First-principles data

formula	space group	functional	result
Ta4Nb5W2	P-1, no. 2	r²SCAN	avg. Bader vol. (Ta) 17.5 Å3; avg. Bader vol. (Nb) 16.6 Å3; avg. Bader vol. (W) 19.9 Å3
ZrRh7	Fm-3m, no. 225	r²SCAN	avg. Bader vol. (Zr) 11.3 Å3; avg. Bader vol. (Rh) 14.9 Å3
Ta2CoP	Amm2, no. 38	r²SCAN	avg. Bader vol. (Ta) 14.1 Å3; avg. Bader vol. (Co) 12.7 Å3; avg. Bader vol. (P) 16.0 Å3
Sr2MgZn2	C2/c, no. 15	r²SCAN	avg. Bader vol. (Sr) 23.2 Å3; avg. Bader vol. (Mg) 21.5 Å3; avg. Bader vol. (Zn) 38.6 Å3
Lu3Ni2Ge3	Cmcm	r²SCAN	avg. Bader vol. (Lu) 14.9 Å3; avg. Bader vol. (Ni) 16.2 Å3; avg. Bader vol. (Ge) 21.7 Å3
Ca2CrPt4Ge3	P-4m2	r²SCAN	avg. Bader vol. (Ca) 13.3 Å3; avg. Bader vol. (Cr) 12.5 Å3; avg. Bader vol. (Pt) 24.2 Å3; avg. Bader vol. (Ge) 16.5 Å3
Sc4Ti2C3S3	C2/c, no. 15	r²SCAN	avg. Bader vol. (Sc) 9.6 Å3; avg. Bader vol. (Ti) 9.1 Å3; avg. Bader vol. (C) 16.4 Å3; avg. Bader vol. (S) 21.9 Å3
L12 Ti3Al	Pm-3m, no. 221	r²SCAN	avg. Bader vol. (Ti) 14.6 Å3; avg. Bader vol. (Al) 22.4 Å3
NbOF3	P-421m, no. 113	r2SCAN+rVV10	avg. Bader vol. (Nb) 9.1 Å3; avg. Bader vol. (O) 14.3 Å3; avg. Bader vol. (F) 14.3 Å3
YAlGeO5	Pbam, no. 55	r²SCAN	avg. Bader vol. (Y) 12.0 Å3; avg. Bader vol. (Al) 3.1 Å3; avg. Bader vol. (Ge) 7.1 Å3; avg. Bader vol. (O) 12.5 Å3
Au4Zn3In	Pmma, no. 51	r²SCAN	avg. Bader vol. (Au) 20.6 Å3; avg. Bader vol. (Zn) 11.9 Å3; avg. Bader vol. (In) 15.9 Å3
Pd4Ag2Au5	P-1	r²SCAN	avg. Bader vol. (Pd) 15.6 Å3; avg. Bader vol. (Ag) 15.1 Å3; avg. Bader vol. (Au) 17.7 Å3